Calculations on the neutral point defect Al_i in GaAlNP (#156) (36-atom simulation cell) with PBEsol yield a largest atomic shift in the host crystal of 0.853 Å. With PBEsol, we obtain for the neutral point defect O_i in Hf2Zr3MoN6 (#6) (24-atom simulation cell) a largest atomic shift in the host crystal of 0.249 Å. Calculations on the neutral point defect H_i in TaNb3 (#225) (32-atom simulation cell) with PBE yield a largest atomic shift in the host crystal of 0.082 Å. Calculations on the neutral point defect N_i in TiNbC (#156) (27-atom simulation cell) with PBEsol yield a largest atomic shift in the host crystal of 0.185 Å.